First-principles data

C13H8AuN3S2 (C2) by r2SCAN => E_g (r2SCAN, no SOC) 2.26 eV
Sc3InS6 (R3) by r2SCAN => E_g (r2SCAN, no SOC) 1.79 eV
C6H16In2N2Se5 (C2/c) by r2SCAN => E_g (r2SCAN, no SOC) 2.09 eV
Na3B6O10Br (Pnma) by r2SCAN => E_g (r2SCAN, no SOC) 5.43 eV
NaPtNpO6 (P-31c) by r2SCAN => E_g (r2SCAN, no SOC) 0.47 eV
Cs2SeBr4Cl2 (I4/mmm) by r2SCAN => E_g (r2SCAN, no SOC) 2.01 eV
C15H14F2N2O (P21212) by r2SCAN => E_g (r2SCAN, no SOC) 3.83 eV
CeK2S3 (C2/m) by r2SCAN => E_g (r2SCAN, no SOC) 1.51 eV
rocksalt ZnO by r2SCAN => E_g (r2SCAN, no SOC) 1.57 eV [experiment: ZnO (phase not stated): band gap = 3.4 eV (intrinsic, undoped)]